Hg4SnPb3S4 (P3m1, #156) / HSE06 / calculated minimum direct band gap: 0.456 eV
Sc5ZrPd6 (Immm, #71) / r²SCAN / imaginary part of the interband dielectric function at 3 eV: 4.9 / imaginary part of the interband dielectric function at 5 eV: 14
Sn2TeSe (R-3m) / r²SCAN+rVV10 / R(450 nm): 69 % / R(550 nm): 67 % / R(633 nm): 72 % / R(650 nm): 71 %
CrFe7Al4 (P-3m1, #164) / r²SCAN + spin-orbit coupling / Cr orbital magnetic moment (spin quantization axis along c): -0.014 μ_B
VRh7 (P-6m2, #187) / optB86b-vdW (remark: doubtful: it includes the strain energy of another functional's geometry) / E_f: -0.19 eV atom⁻¹
Ba3Au4Sn2 (C2/m, #12) / r²SCAN / (ρλ)_max (worst transport axis): 75.5 ×10⁻¹⁶ Ω m² / transport spin polarisation: 4 %
Nb3B4 (Immm, #71), (100) face, 7.8 Å thick film / HSE06 / D(E) averaged from about 0.2 eV below to about 0.2 eV above E_F: 0.208 states/eV per atom
ordered In0.25Al0.75P (Pmm2, #25), at the lattice parameters of InAl3As4 / r²SCAN / mean nearest-neighbor separation: 2.473 Å / avg. NN distance at the P site (4 neighbors): 2.505 Å
PdCuAl (Cmcm) / r²SCAN / Pd 4d contribution to N(E_F) in states per eV per Pd atom: 0.12 / Cu 3d contribution to N(E_F) in states per eV per Cu atom: 0.077 / Al 3p contribution to N(E_F) in states per eV per Al atom: 0.27
Ag2Ga2SSe3 (C2, #5), (100) face, 16.3 Å thick film / r²SCAN+D3(BJ) / surface electron affinity (EA): 4.79 eV
NbMoGaC (P-3m1, #164) / r²SCAN / unscreened plasma frequency: 4.35 eV / Fermi-surface rms average of v_F: 4.56 ×10⁵ m/s / ρλ: 12.9 ×10⁻¹⁶ Ω m² / minimum unscreened plasma frequency: 1.62 eV / ω_p,max: 5.20 eV / resistivity × MFP along the best axis: 9.18 ×10⁻¹⁶ Ω m²
vanadium pentoxide (V2O5) (C2/m, #12) / r²SCAN + spin-orbit coupling / undoped Seebeck coefficient at 900 K in the density-of-states scattering model: -156 μV K⁻¹
K3Co2F7 (C2, #5), (311) face, KF-terminated, with Co and 2 F beneath / r²SCAN+U / γ_surf: 0.61 J/m2
germanium dioxide (GeO2) (Pna2_1, #33), -1% uniaxial strain parallel to [100] / r²SCAN+rVV10 / energy difference ΔE with respect to the unstrained lattice: 0.196 meV per atom / uniaxial stress (tension positive): -0.427 GPa
Cs2KTlO3 (C2/m, #12) / r²SCAN+rVV10 / density-of-states mass of conduction electrons: 0.51 m0 / electron effective density of states (Nc) at 300 K: 9.2e+18 cm⁻³ / spacing of the two lowest CBs: 1.48 eV / valence-band hole effective mass: 7.5 m0 / hole density-of-states effective mass: 11 m0 / valence band effective density of states N_v at 300 K: 9.8e+20 cm⁻³
magnesium cobaltite (MgCo2O4) (Fd-3m, #227) / DSH / calculated minimum direct band gap: 6.083 eV